## antiperovskite Sr3SnO [Pm-3m]
r2SCAN+rVV10 results
gravimetric heat capacity (T = 300 K): 0.304 J/(g K)

## Ba3Si6O12N2 [P-3]
r²SCAN results
gravimetric heat capacity (T = 300 K): 0.475 J/(g K)

## chalcopyrite CdGeAs2 [I-42d]
r2SCAN+rVV10 results
gravimetric heat capacity (T = 300 K): 0.282 J/(g K)

## Ca2SnO4 [Pbam]
r²SCAN results
gravimetric heat capacity (T = 300 K): 0.538 J/(g K)

## hexagonal diamond Si [P63/mmc]
r²SCAN results
gravimetric heat capacity (T = 300 K): 0.707 J/(g K)

## GeS2 [I-42d]
r²SCAN results
gravimetric heat capacity (T = 300 K): 0.483 J/(g K)

## tetragonal In2S3
r²SCAN results
gravimetric heat capacity (T = 300 K): 0.356 J/(g K)

## stannite Cu2HgSnS4
r²SCAN results
gravimetric heat capacity (T = 300 K): 0.325 J/(g K)

## CaMoO3 [P2_1/c]
r2SCAN+U results
gravimetric heat capacity (T = 300 K): 0.542 J/(g K)

## Be2Ge2AsP3 [C2]
r²SCAN results
gravimetric heat capacity (T = 300 K): 0.488 J/(g K)

## M-type GdTaO4 [C2/c]
r²SCAN results
gravimetric heat capacity (T = 300 K): 0.290 J/(g K)

## MgMoN2 [P63/mmc]
r²SCAN results
gravimetric heat capacity (T = 300 K): 0.461 J/(g K)

## calcite-type InBO3 [R-3c]
r²SCAN results
gravimetric heat capacity (T = 300 K): 0.460 J/(g K)

## rutile GeO2 [P4_2/mnm]
r²SCAN results
gravimetric heat capacity (T = 300 K): 0.490 J/(g K)

## Sr3YRhO6 [R-3c]
r²SCAN results
gravimetric heat capacity (T = 300 K): 0.422 J/(g K)